First-principles data

BEEF-vdW gives C5H3Br2N in Fmm2, orthorhombic a unit-cell volume of 736.3 Å³ and a number of atoms in the cell of 44.
r2SCAN predicts that U3PN4 in R-3m has a volume of the unit cell (hexagonal axes, 24 atoms) of 359.8 Å³ and a volume per atom of 14.99 Å³.